First-principles data

[r2SCAN+rVV10] amorphous lanthanum zirconium oxynitride (Zr/(La+Zr) = 0.43, N/(N+O) = 0.4) (remark: a learned potential made the glass): density = 5.918 g/cm³, Young's modulus = 83.855 GPa, mean coordination of the cations = 5.893, mean bond length = 2.357 Å, formation energy = -2.808 eV/atom
[HSE06 hybrid DFT] As2S1.875Se1.125 in P21/c, random alloy: gaps to the conduction edge at other points (Γ) = 2.41 eV, gaps to the conduction edge at other points (near k = (0.23, 0.31, −0.28)) = 2.45 eV